First-principles data

Compound  Space group  System  Functional  Remark  Result
BaIn2SnBr6  #146  -  r2SCAN + spin-orbit coupling  -  SOC-induced valence-band spin splitting 27 meV; valence-band spin-splitting strength αv 0.29 eV Å; spin-splitting energy ΔE (CB) 0.00 meV
Ga3Al4As7  R3m  -  OFR2  -  electron effective mass 0.08 m_e
cubic Si (100) covered by cubic PbS (100)  -  -  r2SCAN+rVV10  -  shortest interatomic distance across the interface 2.12 Å
In7Te10  #155  -  r2SCAN+rVV10  -  modulus of elasticity in shear 12 GPa; Young's modulus E 30 GPa
cubic Rb2SnCl6 (100) covered by cubic MgTe2 (100)  -  -  r2SCAN+rVV10  -  work of separation per unit area 0.228 J/m2; shortest interatomic distance across the interface 2.71 Å; interfacial dipole 1.39 eV
V4Mo3Pt  #123  -  r²SCAN  -  volume per atom 14.2 Å3/atom
(116)-oriented CuGa2AsTe2 surface  #119  CuGa2AsTe2-terminated, with CuGa2AsTe2 beneath, from the bulk band edges  r2SCAN+rVV10  -  CBM depth below vacuum 4.29 eV
Ti3Ta2Nb2  #12  -  r²SCAN  -  abs(CQ) for Nb 12.2 MHz; highest-frequency Nb NQR line 1.97 MHz
TiSi4C5  #82  biaxial ε∥ = +2.4%, (001) plane  r²SCAN  -  softest optical mode frequency at q = 0 (negative if unstable) 296.2 1/cm; direction-averaged optical dielectric constant 8.899; static refractive index n(0) averaged over directions 2.983; birefringence Δn (ne − no) -0.043
Rb4Ce3PuS8  R-3m  -  r2SCAN+rVV10  -  VB1–VB2 splitting in the spin channel of the VBM 0.00 eV; depth of the opposite-spin valence-band top below the VBM 2.11 eV
Ca2AlGaTa2O10  C2  -  HSE06  -  calculated minimum direct band gap 5.483 eV
LaMnIn4  Pmma  -  r²SCAN  -  worst-axis ρ0λ 54.9 ×10⁻¹⁶ Ω m²
Fr2SeBr4  #139  -  r2SCAN+rVV10 shifted to the HSE06 gap  -  long-wavelength index of refraction 1.93; high-frequency dielectric constant ε∞ 3.72; n at 589 nm 2.02; Δn(λ → ∞) 0.408; birefringence at 589 nm 0.510; Abbe number Vd 12
AgCrSnSe2S2  #44  at 300 kelvin  r²SCAN  -  κph ∥ a 2.3 W/m·K; b-direction phonon thermal conductivity kph 2.8 W/m·K; κ_lat (c axis) 2.4 W/m·K
BaGe2Te3Se2  #227  temperature: 300  Boltzmann equation in r2SCAN+rVV10  -  average lattice thermal conductivity at room temperature (r2SCAN+rVV10) 0.38 W/m·K; lowest directional κL at room temperature (r2SCAN, phonon BTE) 0.38 W/m·K; ratio of maximum to minimum directional lattice thermal conductivity at room temperature from the Boltzmann transport equation with the r2SCAN functional 1.00; ⟨Γ/ω⟩ (phonon BTE, r2SCAN, 300 K) 5.54 %; ratio of coherence conductivity κc to total lattice thermal conductivity κL at room temperature (BTE with the r2SCAN functional) 33.64 %
cubic BN  -  Si_{B}–V_{N} pair  HSE06  shallow levels aren't counted  highest charge state in which the defect is stable 2 e; min. stable charge state -2 e